First-principles data

[r²SCAN] scandium trialuminide in P6₃/mmc: computed E_gap = 0.00 eV
[HSE06] Co9 La1 Y2 in R-3m: computed E_gap = 0.00 eV